Computed values

Formula  Symmetry  Method  Result
Rb2SnClI5  I4mm  PBE  cell volume V (18 atoms) 817.0 Å³
SrAg6As2  P4/mmm  r2SCAN  cell volume V 180.6 Å³; number of atoms in the cell 9; volume per atom 20.07 Å³
Nb3Cu  Pm-3n  HSE06  cell volume V 132.1 Å³; number of formula units Z 2
MgHg3SeTe3  R3m  PBEsol  cell volume V (hexagonal axes) 786.4 Å³; number of formula units Z 3; volume per atom 32.77 Å³
PdNiAu6  I4/mmm  EAM (force field)  cell volume V (Z = 2) 256.2 Å³
In2NP  R-3m  PBEsol  cell volume V (hexagonal axes, Z = 3) 195.6 Å³
RbIO3  R3m  rSCAN  cell volume V (hexagonal axes) 275.5 Å³; number of formula units Z 3; volume per atom 18.37 Å³
Cu3PSe4  P-43m  PET-OMat-S (machine-learned potential)  cell volume V 168.9 Å³; number of atoms in the cell 8
In2PAs  P-6m2  r2SCAN  cell volume V 88.77 Å³; number of formula units Z 1
PbSnSTe  P4/mmm  PBEsol  cell volume V (4 atoms) 115.0 Å³
CsInSnS4  P21/m  PBE  cell volume V 425.7 Å³; number of formula units Z 2; volume per atom 30.41 Å³
Mg2LuAg  F-43m  PBEsol  cell volume V (16 atoms) 333.0 Å³
K3O(NO3)  R3m  r²SCAN+rVV10  cell volume V (hexagonal axes, Z = 3) 410.2 Å³; volume per atom 17.09 Å³
GdCu2In  Fm-3m  r2SCAN  cell volume V 292.0 Å³; number of formula units Z 4
TlAgMnSnBr6  R3  PBEsol  cell volume V (hexagonal axes) 894.5 Å³; number of formula units Z 3
In3Al3N2Sb4  P3m1  PBEsol  cell volume V 296.3 Å³; number of atoms in the cell 12
CuAu-I ordered In0.5Ga0.5As  -  MACE-MPA-0 (machine-learned potential)  cell volume V 107.1 Å³; number of atoms in the cell 4
Ca2PdRh  Fm-3m  revTPSS  cell volume V 321.6 Å³; number of atoms in the cell 16; volume per atom 20.10 Å³
LiTlCeSe3  P21/m  r²SCAN+rVV10  cell volume V 335.4 Å³; number of atoms in the cell 12
NaTl2NbSe4  I-42m  r2SCAN  cell volume V (Z = 2) 474.5 Å³
Lu2W3O12  C2/c  r2SCAN  cell volume V (Z = 4) 890.0 Å³
Er5Rh2Te2  Cmce  r²SCAN+rVV10  cell volume V (36 atoms) 897.5 Å³
cubic antiperovskite Ca3SiO  -  BEEF-vdW  cell volume V (5 atoms) 106.1 Å³
Mg2Fe2Se5  P-3m1  r²SCAN+rVV10  cell volume V 204.7 Å³; number of atoms in the cell 9; volume per atom 22.74 Å³